Simulation summary

As measured, CuGaTe2 (I-42d) has an electronic permittivity of 8 (chalcopyrite, from refractive index squared). We ran r2SCAN on chalcopyrite CuGaTe2 (I-42d) and found that its electronic permittivity by r2SCAN is 11.69.
We ran r2SCAN on monoclinic LuOF and found that its electronic permittivity by r2SCAN is 3.14.
When trigonal CdI (P-3m1, #164) is calculated with r2SCAN, the electronic permittivity by r2SCAN is 5.17.
When monoclinic ZnCu2SiTe2Se2 (C2, #5) is calculated with r2SCAN, the electronic permittivity by r2SCAN is 9.72.
When W3Mo3S20 (Pm) is calculated with r2SCAN, the electronic permittivity by r2SCAN is 8.25.
We ran r2SCAN on orthorhombic Ag3NaO2 (Ibam, #72) and found that its electronic permittivity by r2SCAN is 6.05.
We ran r2SCAN on tetragonal In4ZnAs4Te (I-4, #82) and found that its electronic permittivity by r2SCAN is 12.27.
We ran r2SCAN on KLiO2 (P63/mmc) and found that its electronic permittivity by r2SCAN is 2.59.
When tetragonal BeLiP (P4/nmm, #129) is calculated with r2SCAN, the electronic permittivity by r2SCAN is 7.49.
When cubic NbHfBaKO6 (F-43m, #216) is calculated with r2SCAN, the electronic permittivity by r2SCAN is 4.73.
We ran r2SCAN on Mg2ZnSe2S (Cc) and found that its electronic permittivity by r2SCAN is 4.65.
We ran r2SCAN on orthorhombic ScBaLiS3 (Cmcm, #63) and found that its electronic permittivity by r2SCAN is 5.67.
When MgAl2SiP4 (Cm) is calculated with r2SCAN, the electronic permittivity by r2SCAN is 7.56.
We ran r2SCAN on rhombohedral Ti2AgLaO6 (R32, #155) and found that its electronic permittivity by r2SCAN is 6.64.
When Bi2S3 (Pnma) is measured, the electronic permittivity is 10.9 (orthorhombic). We ran r2SCAN on orthorhombic Bi2S3 (Pnma, #62) and found that its electronic permittivity by r2SCAN is 12.80.
When orthorhombic Cs4SeCl2 (Cmmm, #65) is calculated with r2SCAN, the electronic permittivity by r2SCAN is 2.83.